DFT results

Compound  Space group  System  Functional  Remark  Result
Ba<sub>4</sub>O<sub>10</sub>Ti<sub>3</sub>  #42  O-site N, site 8d at 0.24 0 0.27  r2SCAN with HSE06 band edges  -  zero phonon line (electron capture at charge 0) 2.08 eV; relaxation energy (electron capture at charge 0) 1.10 eV; mean phonon energy (electron capture at charge 0) 60 meV; lower bound on the Huang Rhys factor (electron capture at charge 0) 18.4; classical barrier to nonradiative capture (electron capture at charge 0) 0.22 eV; emission peak if radiative (electron capture at charge 0) 0.98 eV
orthorhombic yttrium tungstate  -  Y-site Zr  r2SCAN with HSE06 band edges  -  zero phonon line (hole capture at charge 0) 5.08 eV; relaxation energy (hole capture at charge 0) 0.44 eV; mean phonon energy (hole capture at charge 0) 98 meV; lower bound on the Huang Rhys factor (hole capture at charge 0) 4.5; classical barrier to nonradiative capture (hole capture at charge 0) 12.25 eV; emission peak if radiative (hole capture at charge 0) 4.64 eV
Nb<sub>2</sub>S<sub>9</sub>  #2  S-site Cl, site 2i at 0.4 0.09 0.21  r2SCAN+rVV10 with HSE06 band edges  -  zero phonon line (electron capture at charge 0) 1.35 eV; relaxation energy (electron capture at charge 0) 0.19 eV; mean phonon energy (electron capture at charge 0) 34 meV; lower bound on the Huang Rhys factor (electron capture at charge 0) 5.5; classical barrier to nonradiative capture (electron capture at charge 0) 1.84 eV; emission peak if radiative (electron capture at charge 0) 1.17 eV
ordered Ca<sub>3</sub>BiAs<sub>0.5</sub>P<sub>0.5</sub>  #14  Ca vacancy, site 4e at 0.36 0.2 0.05  r2SCAN+rVV10 with HSE06 band edges  -  zero phonon line (electron capture at charge -1) 0.85 eV; relaxation energy (electron capture at charge -1) 0.36 eV; mean phonon energy (electron capture at charge -1) 18 meV; lower bound on the Huang Rhys factor (electron capture at charge -1) 19.7; classical barrier to nonradiative capture (electron capture at charge -1) 0.17 eV; emission peak if radiative (electron capture at charge -1) 0.49 eV
CuTiPSe5  P-1  Pr on Cu's site, site 2i at 0.04 0.35 0.37  r2SCAN+rVV10 with HSE06 band edges  further charges may be stable  zero phonon line (electron capture at charge +2) 0.76 eV; relaxation energy (electron capture at charge +2) 0.18 eV; emission peak if radiative (electron capture at charge +2) 0.57 eV
cubic silicon nitride  -  antisite N on the Si sublattice, site 8a at 0.12 0.12 0.12  r2SCAN with HSE06 band edges  further charges may be stable  zero phonon line (hole capture at charge -1) 2.45 eV; relaxation energy (hole capture at charge -1) 1.08 eV; mean phonon energy (hole capture at charge -1) 50 meV; lower bound on the Huang Rhys factor (hole capture at charge -1) 21.5; classical barrier to nonradiative capture (hole capture at charge -1) 0.43 eV; emission peak if radiative (hole capture at charge -1) 1.37 eV
ordered Mg<sub>0.75</sub>Zn<sub>0.25</sub>Te  #215  Mg-site Li  r2SCAN+rVV10 with HSE06 band edges  further charges may be stable  zero phonon line (electron capture at charge 0) 2.26 eV; relaxation energy (electron capture at charge 0) 0.40 eV; mean phonon energy (electron capture at charge 0) 25 meV; lower bound on the Huang Rhys factor (electron capture at charge 0) 16.0; classical barrier to nonradiative capture (electron capture at charge 0) 2.17 eV; emission peak if radiative (electron capture at charge 0) 1.86 eV
SrYF5  C2/c  Li on Sr's site  r2SCAN with HSE06 band edges  further charges may be stable  zero phonon line (electron capture at charge 0) 7.00 eV; relaxation energy (electron capture at charge 0) 3.63 eV; mean phonon energy (electron capture at charge 0) 29 meV; lower bound on the Huang Rhys factor (electron capture at charge 0) 124.4; classical barrier to nonradiative capture (electron capture at charge 0) 0.78 eV; emission peak if radiative (electron capture at charge 0) 3.37 eV
BaPbF<sub>6</sub> (barium hexafluoroplumbate)  #148  interstitial H atom  r2SCAN with HSE06 band edges  -  zero phonon line (hole capture at charge -1) 3.94 eV; relaxation energy (hole capture at charge -1) 2.10 eV; emission peak if radiative (hole capture at charge -1) 1.85 eV; emission width at 300 K (hole capture at charge -1) 0.81 eV
ClF<sub>6</sub>Na<sub>3</sub>Sn<sub>2</sub>  #167  Na vacancy, site 12c at 0 0 0.18  r2SCAN with HSE06 band edges  -  zero phonon line (electron capture at charge 0) 2.57 eV; relaxation energy (electron capture at charge 0) 1.73 eV; mean phonon energy (electron capture at charge 0) 35 meV; lower bound on the Huang Rhys factor (electron capture at charge 0) 50.0; classical barrier to nonradiative capture (electron capture at charge 0) 0.10 eV; emission peak if radiative (electron capture at charge 0) 0.83 eV
delta-germanium disulfide  -  S vacancy, site 16d at 0 0.25 0.01  r2SCAN+rVV10 with HSE06 band edges  further charges may be stable  zero phonon line (hole capture at charge -1) 2.43 eV; relaxation energy (hole capture at charge -1) 0.47 eV; mean phonon energy (hole capture at charge -1) 28 meV; lower bound on the Huang Rhys factor (hole capture at charge -1) 16.5; classical barrier to nonradiative capture (hole capture at charge -1) 2.06 eV; emission peak if radiative (hole capture at charge -1) 1.96 eV
beta-zinc diphosphide  -  P-site O, site 4e at 0.08 0.74 0.89  DD-RSH-CAM  -  zero phonon line (hole capture at charge -1) 0.95 eV; relaxation energy (hole capture at charge -1) 0.39 eV; mean phonon energy (hole capture at charge -1) 23 meV; lower bound on the Huang Rhys factor (hole capture at charge -1) 17.3; classical barrier to nonradiative capture (hole capture at charge -1) 0.20 eV; emission peak if radiative (hole capture at charge -1) 0.56 eV
CuRb<sub>2</sub>Se<sub>4</sub>Ta  #70  antisite Cu on the Ta sublattice  r2SCAN+rVV10 with HSE06 band edges  -  zero phonon line (hole capture at charge -2) 2.12 eV; relaxation energy (hole capture at charge -2) 0.29 eV; mean phonon energy (hole capture at charge -2) 16 meV; lower bound on the Huang Rhys factor (hole capture at charge -2) 18.1
barium tungstate-II  -  interstitial H atom  r2SCAN with HSE06 band edges  -  zero phonon line (hole capture at charge 0) 3.75 eV; relaxation energy (hole capture at charge 0) 0.89 eV; mean phonon energy (hole capture at charge 0) 90 meV; classical barrier to nonradiative capture (hole capture at charge 0) 2.27 eV; emission peak if radiative (hole capture at charge 0) 2.85 eV; emission width at 300 K (hole capture at charge 0) 0.69 eV
CdCsH<sub>5</sub>Rb<sub>2</sub>  #140  Cd vacancy  r2SCAN with HSE06 band edges  -  zero phonon line (electron capture at charge +2) 2.05 eV; relaxation energy (electron capture at charge +2) 0.85 eV; mean phonon energy (electron capture at charge +2) 135 meV; classical barrier to nonradiative capture (electron capture at charge +2) 0.42 eV; emission peak if radiative (electron capture at charge +2) 1.20 eV; emission width at 300 K (electron capture at charge +2) 0.80 eV
c-Zr3N4  I-43d  Cr on Zr's site  r2SCAN with HSE06 band edges  -  zero phonon line (electron capture at charge 0) 1.00 eV; relaxation energy (electron capture at charge 0) 0.48 eV; mean phonon energy (electron capture at charge 0) 57 meV; lower bound on the Huang Rhys factor (electron capture at charge 0) 8.3; classical barrier to nonradiative capture (electron capture at charge 0) 0.14 eV; emission peak if radiative (electron capture at charge 0) 0.52 eV
SrSnO<sub>3</sub> (strontium stannate)  #74  native O interstitial  HSE06 hybrid DFT  The perfect crystal gains by a distortion that a defect or a carrier set off in another calculation, so it is probably unstable at 0 K, and these numbers are for the undistorted form  zero phonon line (electron capture at charge +1) 2.55 eV; relaxation energy (electron capture at charge +1) 1.42 eV; mean phonon energy (electron capture at charge +1) 108 meV; classical barrier to nonradiative capture (electron capture at charge +1) 0.22 eV; emission peak if radiative (electron capture at charge +1) 1.12 eV; emission width at 300 K (electron capture at charge +1) 0.94 eV
AlInTe<sub>3</sub>  #9  antisite Te on the In sublattice  r2SCAN+rVV10 with HSE06 band edges  further charges may be stable  zero phonon line (electron capture at charge 0) 0.98 eV; relaxation energy (electron capture at charge 0) 0.35 eV; mean phonon energy (electron capture at charge 0) 18 meV; lower bound on the Huang Rhys factor (electron capture at charge 0) 19.5; classical barrier to nonradiative capture (electron capture at charge 0) 0.28 eV; emission peak if radiative (electron capture at charge 0) 0.63 eV
MoSe<sub>6</sub>W<sub>2</sub>  #187  W-site Ni  r2SCAN+rVV10 with HSE06 band edges  -  zero phonon line (hole capture at charge -1) 0.80 eV; relaxation energy (hole capture at charge -1) 0.06 eV; emission peak if radiative (hole capture at charge -1) 0.73 eV; emission width at 300 K (hole capture at charge -1) 0.13 eV
cotunnite hafnium oxide  -  native O interstitial  r2SCAN with HSE06 band edges  -  zero phonon line (hole capture at charge -2) 3.19 eV; classical barrier to nonradiative capture (hole capture at charge -2) 0.09 eV
Al<sub>4</sub>Bi<sub>2</sub>O<sub>9</sub>  #55  Al vacancy, site 4e at 0 0 0.26  r2SCAN with HSE06 band edges  further charges may be stable  zero phonon line (electron capture at charge -2) 1.90 eV; relaxation energy (electron capture at charge -2) 1.22 eV; mean phonon energy (electron capture at charge -2) 68 meV; classical barrier to nonradiative capture (electron capture at charge -2) 0.09 eV
BaO<sub>6</sub>PdTe  #149  Ba-site La  r2SCAN with HSE06 band edges  further charges may be stable  zero phonon line (hole capture at charge 0) 2.27 eV; relaxation energy (hole capture at charge 0) 0.88 eV; mean phonon energy (hole capture at charge 0) 44 meV; lower bound on the Huang Rhys factor (hole capture at charge 0) 19.9; classical barrier to nonradiative capture (hole capture at charge 0) 0.55 eV; emission peak if radiative (hole capture at charge 0) 1.39 eV
beta-strontium orthosilicate  -  O-site C, site 4e at 0.35 0.23 0.82  r2SCAN with HSE06 band edges  further charges may be stable  zero phonon line (hole capture at charge -1) 3.57 eV; relaxation energy (hole capture at charge -1) 1.03 eV; mean phonon energy (hole capture at charge -1) 63 meV; lower bound on the Huang Rhys factor (hole capture at charge -1) 16.3; classical barrier to nonradiative capture (hole capture at charge -1) 1.55 eV; emission peak if radiative (hole capture at charge -1) 2.53 eV
AuClO<sub>3</sub>Se  #2  Cl-site S, site 2i at 0.27 0.2 0.43  r2SCAN+rVV10 with HSE06 band edges  -  zero phonon line (hole capture at charge -1) 2.41 eV; relaxation energy (hole capture at charge -1) 0.41 eV; mean phonon energy (hole capture at charge -1) 35 meV; lower bound on the Huang Rhys factor (hole capture at charge -1) 11.6; classical barrier to nonradiative capture (hole capture at charge -1) 2.43 eV; emission peak if radiative (hole capture at charge -1) 2.00 eV
ordered Hf<sub>0.5</sub>Zr<sub>0.5</sub>O<sub>2</sub>  #4  O-site S, site 2a at 0.43 0.14 0.37  r2SCAN with HSE06 band edges  further charges may be stable  zero phonon line (electron capture at charge +2) 3.56 eV; relaxation energy (electron capture at charge +2) 2.60 eV; mean phonon energy (electron capture at charge +2) 43 meV; lower bound on the Huang Rhys factor (electron capture at charge +2) 60.6; classical barrier to nonradiative capture (electron capture at charge +2) 0.09 eV; emission peak if radiative (electron capture at charge +2) 0.96 eV
B<sub>6</sub>BrCs<sub>3</sub>H<sub>12</sub>Se<sub>4</sub>  #186  Br vacancy  r2SCAN with HSE06 band edges  -  zero phonon line (hole capture at charge 0) 4.18 eV; relaxation energy (hole capture at charge 0) 0.61 eV; mean phonon energy (hole capture at charge 0) 32 meV; classical barrier to nonradiative capture (hole capture at charge 0) 5.24 eV; emission peak if radiative (hole capture at charge 0) 3.57 eV; emission width at 300 K (hole capture at charge 0) 0.44 eV
La2GaN3  C2/c  C on N's site, site 4e at 0 0.99 0.25  r2SCAN with HSE06 band edges  -  zero phonon line (electron capture at charge 0) 1.58 eV; relaxation energy (electron capture at charge 0) 0.45 eV; mean phonon energy (electron capture at charge 0) 49 meV; lower bound on the Huang Rhys factor (electron capture at charge 0) 9.1; classical barrier to nonradiative capture (electron capture at charge 0) 0.72 eV; emission peak if radiative (electron capture at charge 0) 1.14 eV
K2(OH)Br  P21/m  F on O's site  r2SCAN with HSE06 band edges  -  zero phonon line (hole capture at charge -1) 3.47 eV; relaxation energy (hole capture at charge -1) 1.64 eV; mean phonon energy (hole capture at charge -1) 22 meV; lower bound on the Huang Rhys factor (hole capture at charge -1) 74.4; classical barrier to nonradiative capture (hole capture at charge -1) 0.51 eV; emission peak if radiative (hole capture at charge -1) 1.83 eV
La3YO6  R-3  Y on La's site  r2SCAN with HSE06 band edges  -  zero phonon line (electron capture at charge +1) 4.73 eV; relaxation energy (electron capture at charge +1) 1.17 eV; mean phonon energy (electron capture at charge +1) 49 meV; lower bound on the Huang Rhys factor (electron capture at charge +1) 23.9; classical barrier to nonradiative capture (electron capture at charge +1) 2.70 eV; emission peak if radiative (electron capture at charge +1) 3.56 eV
Sr2ZnSbP  P21/m  O on Sb's site  r2SCAN+rVV10 with HSE06 band edges  -  zero phonon line (electron capture at charge +1) 0.59 eV; classical barrier to nonradiative capture (electron capture at charge +1) 0.03 eV
CuAu-I Ga<sub>0.5</sub>Al<sub>0.5</sub>As  -  native As interstitial  HSE06 hybrid DFT  -  zero phonon line (electron capture at charge 0) 1.01 eV; relaxation energy (electron capture at charge 0) 0.22 eV; mean phonon energy (electron capture at charge 0) 32 meV; lower bound on the Huang Rhys factor (electron capture at charge 0) 7.0; classical barrier to nonradiative capture (electron capture at charge 0) 0.70 eV; emission peak if radiative (electron capture at charge 0) 0.78 eV
Cs3AsS4  Pnma  Ho on Cs's site, site 8d at 0.04 0.54 0.3  r2SCAN+rVV10 with HSE06 band edges  further charges may be stable  zero phonon line (hole capture at charge +1) 1.74 eV; relaxation energy (hole capture at charge +1) 1.01 eV; mean phonon energy (hole capture at charge +1) 27 meV; lower bound on the Huang Rhys factor (hole capture at charge +1) 37.2; classical barrier to nonradiative capture (hole capture at charge +1) 0.13 eV; emission peak if radiative (hole capture at charge +1) 0.73 eV